First-principles data

| formula | space group | system | functional | remark | result |
|---|---|---|---|---|---|
| Cl9CuHg2Rb3 | P-3m1, no. 164 | - | r²SCAN+rVV10 | - | net moment 0.00 μB per atom |
| GaInO4Zn | Cmcm, no. 63 | substitutional Li on the Zn site, Δμ at the growth limit of lowest defect ΔHf | r²SCAN with HSE06 band edges | further charges may be stable | formation energy with Fermi level in mid gap 1.13 eV |
| CaBe2As2 | Pnma | (201) surface | r²SCAN+rVV10 | - | surface energy 0.86 J/m² |
| Ba5Co4O21Y8 | I4/m, no. 87 | - | r²SCAN+U shifted to the HSE06 gap | - | onset of direct absorption at 1 per μm 3.76 eV; theoretical onset above band gap 0.25 eV; onset of direct absorption at 10 per μm 5.25 eV; direct absorption at 589 nm 0.00 per μm; efficiency of an ideal solar cell 0.5 μm thick by direct absorption 0.4 % |